First-principles data

Within EAM (force field), FeCoAl2 (space group Fm-3m) is found to have a volume of the unit cell (Z = 4) of 210.8 Å³. the bismuth scandium aluminum oxide Bi$_{2}$ScAlO$_{6}$ (space group R3) was studied in PET-OMAD-S (machine-learned potential), where its unit cell volume (hexagonal axes, Z = 3) equals 366.9 Å³. the lanthanum zirconium oxide La$_{4}$Zr$_{3}$O$_{12}$ (space group R$\bar{3}$) was studied in DFT-PBEsol, where its unit cell volume (hexagonal axes) equals 770.6 Å³ and its number of atoms in the cell equals 57. the manganese iron tin fluoride MnFe$_{3}$Sn$_{2}$F$_{12}$ (space group C2) was studied in DFT-r2SCAN, where its cell volume (Z = 2) equals 516.6 Å³.